According to DFT-r2SCAN, ordered Nb3In0.25Al0.75 in No. 47 has a unscreened plasma energy of free electrons of 3.17 eV, a lowest plasmon of 18.91 eV, a plasmonic quality −ε1/ε2 at 633 nm of 0.07, a sunlight absorbed by an opaque piece of 37 %, a daylight through a 10 nm film of 19 % and a width of hyperbolic range of 0.00 eV.
According to DFT-r2SCAN, Pd3Bi2Se in No. 15 has a reflectance (450 nm) of 61 %, a reflectance (550 nm) of 64 %, a reflectance (633 nm) of 66 % and a reflectance (650 nm) of 66 %.
According to r2SCAN+rVV10 with HSE06 band edges, a palladium(100) contact to monolayer indium monoselenide (remark: this method failed a lab check: a barrier's change between two contacts, against spectra) has an electron barrier of 0.627 eV and a hole barrier of 1.78 eV.
According to PET-OMAD-S (machine-learned potential), Mg4LaZn in No. 51 has a bulk modulus of 40 GPa.
According to DFT-HSE06, a Na interstitial defect complexed with a substitutional Ge impurity in Si (silicon) has a binding energy (positive if they attract) (Fermi level at the valence band's top) of 0.06 eV, a binding energy (positive if they attract) (Fermi level at mid-gap) of 0.06 eV, a binding energy (positive if they attract) (Fermi level at the conduction band's bottom) of 0.06 eV and a binding energy (positive if they attract) (between neutral defects) of 0.06 eV.
According to SevenNet-l3i5+D3(BJ) (machine-learned potential), a sheet of Ca2PbBr6 in C2/m (2 layers) has a cleavage energy of 0.2 J/m².
At the DFT (LDA) level, Cu2InGaO4 in No. 58 shows a mean electron effective mass of 0.49 electron masses.
According to DFT-HSE06, Cl on O's site in MoO3-II in P21/m (site 2e at 0.23 0.25 0.45) (remark: further charges may be stable) has an emission width at 300 K (hole capture at charge 0) of 0.59 eV.
According to r2SCAN+rVV10, ZrSiTe4 in No. 36 has a bulk modulus of 30 GPa.
At the DFT-r2SCAN level, CsMgCoH6 in P312 shows a field gradient Vzz (Cs) of -16.6 ×10²¹ V/m², a field gradient's asymmetry (Cs) of 0.00, a quadrupole coupling size (Cs) of 1.38 MHz, a highest NQR line (Cs) of 0.295 MHz, a field gradient Vzz (Mg) of 3.02 ×10²¹ V/m² and a field gradient's asymmetry (Mg) of 0.00.
According to DFT-HSE06, C10H22Br2N4O2 in No. 2 has a computed band gap of 5.7 eV.
According to DFT-HSE06, BaSr2GaO4F in I4/mcm has an electronic permittivity of 3.30, a refractive index of 1.82, a birefringence of 0.002, a reflectance below the gap of 0.084 and an electronic polarisability of 14.1 Å³ per formula unit.